According to r2SCAN+rVV10, FeIr4Mg3 (space group P4/mmm) (remark: another spin order may be lower) has a net magnetic moment of 3.77 μB per formula unit. According to r2SCAN, BaSrPb (space group F-43m) has a magnetic moment per formula unit of 0.00 μB. According to r2SCAN+U, CaAg2NiF6 (space group Pmmn) has a magnetic moment per formula unit of 2.0 μB. At the r2SCAN level, HfZr2C2 (space group C2/c) shows a magnetic moment of 0.00 μB/formula unit. According to r2SCAN, AlTiTaO6 (space group P312) has a total spin moment per formula unit of 0.00 μB. According to r2SCAN+U, CuMn2F6 (space group Pca21) has a magnetic moment of 9.0 μB/formula unit. At the PBE0 level, LiLuHf3Si4O16 (space group P1) shows a total magnetic moment of 0.00 μB per formula unit. At the r2SCAN+rVV10 level, Bi2CdO2Se2 (space group P42/nmc) shows a net moment of 0.00 μB/formula unit. At the r2SCAN+U+rVV10 level, BaMn2O4 (space group Ama2) shows a magnetic moment per formula unit of 0.00 μB. According to r2SCAN, beta-calcium tetraborate has a total spin moment per formula unit of 0.00 μB. At the r2SCAN level, Y3Fe4Ga4 (space group I-43m) (remark: another spin order may be lower) shows a M_tot per f.u. of 8.08 Bohr magnetons. According to r2SCAN, Ti3V8CrB4C8 (space group Amm2) has a net moment of 0.00 μB/formula unit. According to r2SCAN+rVV10, Rb3P4F3 (space group P2/m) has a net moment of 0.00 μB/formula unit. At the r2SCAN level, BIT (space group I-43d) shows a magnetic moment of 0.00 μB per formula unit. According to r2SCAN, Mn2Co2Al7 (space group C2/m) (remark: other calculations of this phase find no net moment) has a total magnetic moment of 6.56 μB/formula unit. At the r2SCAN level, barium bismuth titanate (space group P1) shows a net moment per formula unit of 0.00 μB.